Task: estimate the r²SCAN+rVV10 result for orthorhombic BaNaAs2 (Pnma).
Answer: energy above hull 42 meV/atom, cohesive energy 3.25 eV/atom, states at Fermi level 0.23 per eV per atom, unenhanced Sommerfeld coefficient 2.20 mJ/(mol K²) and density 4.62 g/cm³

Q: What does r2SCAN give for monoclinic Rh4GeSb3 (Pm)?
A: The energy above hull is 11 meV/atom, the cohesive energy is 4.70 eV/atom, the states at Fermi level is 0.38 per eV per atom, the unenhanced Sommerfeld coefficient is 7.20 mJ/(mol K²), the density is 9.93 g/cm³ and the formation energy with spin-orbit coupling is -0.528 eV/atom.

Q: What does r2SCAN give for cubic Zn2IrMg (Fm-3m)?
A: The energy above hull is 60 meV/atom, the cohesive energy is 3.25 eV/atom, the states at Fermi level is 0.36 per eV per atom, the unenhanced Sommerfeld coefficient is 3.36 mJ/(mol K²), the density is 10 g/cm³ and the formation energy with spin-orbit coupling is -0.294 eV/atom.

Task: estimate the r2SCAN result for monoclinic Nb5Se2S2 (C2/m).
Answer: energy above hull 17 meV/atom, cohesive energy 5.71 eV/atom, states at Fermi level 0.52 per eV per atom, unenhanced Sommerfeld coefficient 10.98 mJ/(mol K²) and density 7.02 g/cm³

Task: estimate the r2SCAN result for monoclinic Al2Pt4Y3 (C2/m).
Answer: energy above hull 62 meV/atom, cohesive energy 5.92 eV/atom, states at Fermi level 0.51 per eV per atom, unenhanced Sommerfeld coefficient 10.80 mJ/(mol K²), density 9.98 g/cm³ and formation energy with spin-orbit coupling -1.209 eV/atom

Task: estimate the r2SCAN result for cubic GaPdZr6 (Pm-3).
Answer: energy above hull 60 meV/atom, cohesive energy 5.46 eV/atom, states at Fermi level 1.14 per eV per atom, unenhanced Sommerfeld coefficient 21.44 mJ/(mol K²) and density 7.31 g/cm³

Task: estimate the r2SCAN result for monoclinic Bi2AuPd8 (C2/m).
Answer: energy above hull 34 meV/atom, cohesive energy 3.89 eV/atom, states at Fermi level 0.42 per eV per atom, unenhanced Sommerfeld coefficient 11.0 mJ/(mol K²), density 12.95 g/cm³ and formation energy with spin-orbit coupling -0.143 eV/atom

Q: What does r²SCAN+U give for monoclinic MnAgF5 (C2/c)?
A: The energy above hull is 2 meV/atom, the states at Fermi level is 0.19 per eV per atom, the unenhanced Sommerfeld coefficient is 3.22 mJ/(mol K²) and the density is 4.38 g/cm³.

Q: What does r2SCAN give for rhombohedral Ga2Rh4CaSi (R-3m)?
A: The energy above hull is 105 meV/atom, the cohesive energy is 4.99 eV/atom, the states at Fermi level is 0.29 per eV per atom, the unenhanced Sommerfeld coefficient is 5.52 mJ/(mol K²) and the density is 8.36 g/cm³.

Task: estimate the r2SCAN result for FeNi5Al2 (Pbam).
Answer: energy above hull 17 meV/atom, cohesive energy 4.78 eV/atom, states at Fermi level 0.45 per eV per atom, unenhanced Sommerfeld coefficient 8.40 mJ/(mol K²) and density 7.46 g/cm³

Q: What does r2SCAN give for Ba3Rh2ZrO9 (P63/mmc)?
A: The energy above hull is 0.0 meV/atom, the cohesive energy is 5.68 eV/atom, the states at Fermi level is 0.26 per eV per atom, the unenhanced Sommerfeld coefficient is 9.2 mJ/(mol K²) and the density is 6.77 g/cm³.

Task: estimate the r2SCAN result for monoclinic RuMgY (P21/c).
Answer: energy above hull 36 meV/atom, cohesive energy 4.25 eV/atom, states at Fermi level 0.68 per eV per atom, unenhanced Sommerfeld coefficient 4.80 mJ/(mol K²) and density 5.47 g/cm³

Q: What does r2SCAN give for orthorhombic Pd5Mn2Ge (Pbam)?
A: The energy above hull is 0.0 meV/atom, the cohesive energy is 4.37 eV/atom, the states at Fermi level is 0.21 per eV per atom, the unenhanced Sommerfeld coefficient is 3.92 mJ/(mol K²) and the density is 10.01 g/cm³.

Task: estimate the r2SCAN result for Co5NiGa6 (Cmmm).
Answer: energy above hull 9 meV/atom, cohesive energy 4.00 eV/atom, states at Fermi level 0.24 per eV per atom, unenhanced Sommerfeld coefficient 6.8 mJ/(mol K²) and density 9.08 g/cm³

Q: What does r2SCAN give for La2Pt3AlGe4 (P-4m2)?
A: The energy above hull is 59 meV/atom, the cohesive energy is 5.37 eV/atom, the states at Fermi level is 0.34 per eV per atom, the unenhanced Sommerfeld coefficient is 7.9 mJ/(mol K²), the density is 10.02 g/cm³ and the formation energy with spin-orbit coupling is -0.961 eV/atom.

Task: estimate the r2SCAN result for La2ScSn2 (Immm).
Answer: energy above hull 49 meV/atom, cohesive energy 4.50 eV/atom, states at Fermi level 0.47 per eV per atom, unenhanced Sommerfeld coefficient 5.50 mJ/(mol K²), density 6.04 g/cm³ and formation energy with spin-orbit coupling -0.818 eV/atom

Q: What does r2SCAN give for Ag3Pb4F12 (Im-3)?
A: The energy above hull is 86 meV/atom, the cohesive energy is 3.59 eV/atom, the states at Fermi level is 0.65 per eV per atom, the unenhanced Sommerfeld coefficient is 28.9 mJ/(mol K²), the density is 6.25 g/cm³ and the formation energy with spin-orbit coupling is -1.910 eV/atom.

Q: What does r²SCAN+rVV10 give for monoclinic AgEuRaS3 (C2/m)?
A: The energy above hull is 29 meV/atom, the cohesive energy is 4.41 eV/atom, the states at Fermi level is 0.69 per eV per atom, the unenhanced Sommerfeld coefficient is 9.72 mJ/(mol K²), the density is 6.21 g/cm³ and the formation energy with spin-orbit coupling is -1.674 eV/atom.

Q: What does r2SCAN give for SrIrAl4 (Pmma)?
A: The energy above hull is 13 meV/atom, the cohesive energy is 4.50 eV/atom, the states at Fermi level is 0.28 per eV per atom, the unenhanced Sommerfeld coefficient is 3.96 mJ/(mol K²), the density is 5.40 g/cm³ and the formation energy with spin-orbit coupling is -0.616 eV/atom.

Task: estimate the r2SCAN result for NiZn2Al (Pmmn).
Answer: energy above hull 100 meV/atom, cohesive energy 3.05 eV/atom, states at Fermi level 0.28 per eV per atom, unenhanced Sommerfeld coefficient 2.68 mJ/(mol K²) and density 7.03 g/cm³

Task: estimate the r2SCAN result for tetragonal ZnTi2ScN (P4/mmm).
Answer: energy above hull 45 meV/atom, cohesive energy 4.93 eV/atom, states at Fermi level 0.48 per eV per atom, unenhanced Sommerfeld coefficient 5.65 mJ/(mol K²) and density 4.99 g/cm³

Q: What does r2SCAN give for tetragonal AuPd7Ge2 (I4/mmm)?
A: The energy above hull is 26 meV/atom, the cohesive energy is 4.34 eV/atom, the states at Fermi level is 0.35 per eV per atom, the unenhanced Sommerfeld coefficient is 8.2 mJ/(mol K²), the density is 11.26 g/cm³ and the formation energy with spin-orbit coupling is -0.347 eV/atom.

Q: What does r2SCAN give for tetragonal Rh4Sb (I4/m)?
A: The energy above hull is 60 meV/atom, the cohesive energy is 5.03 eV/atom, the states at Fermi level is 1.17 per eV per atom, the unenhanced Sommerfeld coefficient is 13.85 mJ/(mol K²), the density is 11.94 g/cm³ and the formation energy with spin-orbit coupling is -0.161 eV/atom.

Task: estimate the r2SCAN result for tetragonal CoSc4 (I41/amd).
Answer: energy above hull 59 meV/atom, cohesive energy 4.23 eV/atom, states at Fermi level 1.02 per eV per atom, unenhanced Sommerfeld coefficient 11.95 mJ/(mol K²) and density 3.59 g/cm³